First-principles data

VIrAl2 in P4/mmm was studied in PET-OMAD-S (machine-learned potential), where its volume of the unit cell (4 atoms) equals 55.48 Å³.
Within r²SCAN, TaRu2 in Immm is found to have a volume of the conventional unit cell (6 atoms) of 90.12 Å³.
Within r²SCAN, Cs2Ca2(SO4)3 in P213 is found to have a volume of the unit cell (76 atoms) of 1240 Å³ and a volume per atom of 16.32 Å³.
InAl2P2Sb in P3m1 was studied in r2SCAN+SOC, where its volume of the unit cell equals 148.8 Å³ and its number of formula units Z equals 1.
Within r²SCAN, MgSiB in R3m is found to have a cell volume V (hexagonal axes) of 126.0 Å³ and a number of formula units Z of 3.
Within HSE06, beryllium orthosilicate in R-3 is found to have a unit cell volume (hexagonal axes, Z = 18) of 1106 Å³ and a volume per atom of 8.780 Å³.
CsCl-type rubidium bromide in Pm-3m was studied in optB88-vdW, where its conventional cell volume equals 68.97 Å³, its number of atoms in the cell equals 2 and its volume per atom equals 34.48 Å³.
Within PET-OMat-S+D3(BJ) (machine-learned potential), osmium sesquisilicide in P-4c2 is found to have a volume of the unit cell (20 atoms) of 278.3 Å³.
Within r²SCAN, Nb2MoB2 in P4/mbm is found to have a unit cell volume (Z = 2) of 122.2 Å³.
Within HSE06, BaAg2PbS3 in R3m is found to have a conventional cell volume (hexagonal axes, Z = 3) of 527.1 Å³ and a volume per atom of 25.10 Å³.
Pd3InSn2 in Cmmm was studied in r2SCAN+rVV10, where its unit-cell volume equals 241.5 Å³, its number of atoms in the cell equals 12 and its volume per atom equals 20.12 Å³.
In2Ga5P7 in R3m was studied in r²SCAN, where its cell volume V (hexagonal axes) equals 914.9 Å³, its number of formula units Z equals 3 and its volume per atom equals 21.78 Å³.
Within PBEsol, Al2B3P4As in R3m is found to have a cell volume V (hexagonal axes, Z = 3) of 458.6 Å³ and a volume per atom of 15.29 Å³.
stannite CZGeSe was studied in LDA, where its conventional cell volume (Z = 2) equals 332.0 Å³.
lead disulfide in I4/mcm was studied in LDA, where its unit cell volume equals 271.5 Å³, its number of formula units Z equals 4 and its volume per atom equals 22.62 Å³.
InGa4AlN6 in P3m1 was studied in LDA, where its cell volume V (12 atoms) equals 140.2 Å³.
HfMn2 in P63/mmc was studied in r²SCAN, where its cell volume V equals 379.2 Å³ and its number of atoms in the cell equals 24.
Within SOGGA, In4P2AsSb in P3m1 is found to have a unit cell volume of 223.4 Å³ and a number of formula units Z of 1.
Within r²SCAN, IrPdGe in P4/nmm is found to have a unit-cell volume of 94.78 Å³, a number of formula units Z of 2 and a volume per atom of 15.80 Å³.
Within r²SCAN, La3Cu4Sn4 in Immm is found to have a conventional cell volume of 504.0 Å³ and a number of atoms in the cell of 22.
Ti3Cu3Ga2B in Amm2 was studied in PET-OMat-S (machine-learned potential), where its unit cell volume (18 atoms) equals 247.5 Å³ and its volume per atom equals 13.75 Å³.
BTe in R-3m was studied in optB88-vdW, where its unit cell volume (hexagonal axes) equals 253.5 Å³, its number of formula units Z equals 6 and its volume per atom equals 21.13 Å³.
Within r2SCAN+rVV10, Bi6TiO8(PO4)2 in C2 is found to have a unit-cell volume of 674.5 Å³, a number of formula units Z of 2 and a volume per atom of 13.49 Å³.
Within PBE+D4, wurtzite gallium bismide is found to have a volume of the unit cell (Z = 2) of 128.9 Å³.
Pt3Ni5 in P4/mmm was studied in EAM (force field), where its cell volume (8 atoms) equals 96.21 Å³ and its volume per atom equals 12.03 Å³.
Hf2ZrNiRh2Al3 in Amm2 was studied in r²SCAN, where its unit cell volume equals 296.5 Å³, its number of formula units Z equals 2 and its volume per atom equals 16.47 Å³.
C4H5N3O2 in P1 was studied in HSE06+D3, where its unit cell volume (Z = 1) equals 133.9 Å³.
Li2SnP6O18 in P1 was studied in r²SCAN, where its unit-cell volume equals 357.8 Å³, its number of atoms in the cell equals 27 and its volume per atom equals 13.25 Å³.
Within rVV10, K2CuGa3Se6 in C2/c is found to have a conventional cell volume of 2599 Å³ and a number of atoms in the cell of 96.
Mn2Ge in Fm-3m was studied in r²SCAN, where its unit cell volume equals 212.5 Å³, its number of formula units Z equals 4 and its volume per atom equals 17.71 Å³.
Within OFR2, TiSi39C40 in Pm is found to have a cell volume (80 atoms) of 839.2 Å³.
AlTi2NbN4 in R3m was studied in PBEsol, where its unit-cell volume (hexagonal axes, 24 atoms) equals 225.1 Å³ and its volume per atom equals 9.380 Å³.